First-principles data

CaMnO2 (P4/mmm, tetragonal), spiral order, spins rotating in 90° steps
functional: HSE06
maximum spin magnetic moment on a single atom: 3.427 μB